Formula	Symmetry	Functional	Result
KBiSe2	R3m	PBEsol	unit cell volume (hexagonal axes, Z = 3) 359.5 Å³; volume per atom 29.96 Å³
rhombohedral Sc₂Tc₃Ni	No. 166	r2SCAN	unit cell volume (hexagonal axes) 287.8 Å³; number of atoms in the cell 18; volume per atom 15.99 Å³
hexagonal K₂Cu	No. 191	HSE06	volume of the unit cell 119.6 Å³; number of formula units Z 1
orthorhombic NaMn₂GaSe₄	No. 31	r2SCAN+rVV10	cell volume V 410.4 Å³; number of atoms in the cell 16